DFT results

Ga6PAs5 (Cm, no. 8)
functional: PET-MAD-S 1.6 (machine-learned potential)
unit cell volume: 536.9 Å³
number of atoms in the cell: 24

UCuLiO4 (Imma, no. 74)
functional: r²SCAN
unit cell volume (Z = 4): 359.5 Å³

Be2Ge2P3Sb (C2, no. 5)
functional: r²SCAN
unit cell volume: 307.6 Å³
number of atoms in the cell: 16

B2 GaRh
functional: r²SCAN
unit cell volume: 27.08 Å³
number of atoms in the cell: 2
volume per atom: 13.54 Å³

platinum(II) iodide (R-3, no. 148)
functional: r²SCAN
unit cell volume (hexagonal axes): 1893 Å³
number of atoms in the cell: 54

Al2InAs3 (Imm2, no. 44)
functional: GGA-PBEsol
unit cell volume: 294.1 Å³
number of atoms in the cell: 12

Cu2Ca3O4Cl2 (I4/mmm, no. 139)
functional: LDA
unit cell volume (22 atoms): 293.6 Å³

Al2Ga4Sb2PN3 (Pm, no. 6)
functional: PET-MAD-S 1.6 (machine-learned potential)
unit cell volume: 223.3 Å³
number of atoms in the cell: 12